DFT results

According to PBEsol, Si: silicon with 2 O and 1 H added, in charge state −1, structure 87ca70 has a net change in energy since the start of -0.40 eV. According to r²SCAN, HfO2: the (−111) surface of monoclinic HfO2 with 3 O and 2 H added, structure bb1f90 has a net change in energy since the start of -2.25 eV. According to r²SCAN, SiO2: α-quartz with 2 H added, in charge state +2, structure be6b8f has a net change in energy since the start of -0.29 eV. According to r²SCAN, SiC: 4H-SiC with 3 Cl and 1 Si added, in charge state +2, structure d86e7b has a net change in energy since the start of 0.36 eV.